DFT results

According to PBEsol+D3, Cs3Li3P2 [R-3m] has a conventional cell volume (hexagonal axes) of 713.0 Å³, a number of formula units Z of 3 and a volume per atom of 29.71 Å³. According to SevenNet-0 (machine-learned potential), Rh2PdSi2 [P4/mbm] has a volume of the conventional unit cell (10 atoms) of 137.6 Å³. According to PBEsol, ZnTaF6 [P312] has a unit cell volume (8 atoms) of 103.7 Å³. At the PET-MAD-S 1.6 (machine-learned potential) level, Ge3Si3N8 [P-6] shows a unit cell volume (14 atoms) of 158.1 Å³. According to WC, Cs3H2F [Cmcm] has a conventional cell volume of 687.7 Å³ and a number of formula units Z of 4. According to PBE, Pd3NiGe4 [Pm] has a unit-cell volume of 129.0 Å³, a number of formula units Z of 1 and a volume per atom of 16.12 Å³. According to r²SCAN+rVV10, GeSiSe4 [C2/m] has a unit cell volume of 643.7 Å³ and a number of atoms in the cell of 24. According to r2SCAN, B1 KF has a unit cell volume of 150.4 Å³ and a number of atoms in the cell of 8. At the PET-OMat-S (machine-learned potential) level, Li2AlGaSe4 [C2] shows a unit cell volume (16 atoms) of 382.2 Å³. At the revPBE+D3 level, B1 LuN shows a unit-cell volume of 105.0 Å³ and a number of atoms in the cell of 8. According to r2SCAN, Cu2BeGeSe4 [I-4] has a volume of the unit cell (16 atoms) of 324.2 Å³ and a volume per atom of 20.26 Å³. At the r2SCAN level, Ti2VCN2 [Immm] shows a unit-cell volume (12 atoms) of 113.8 Å³ and a volume per atom of 9.480 Å³.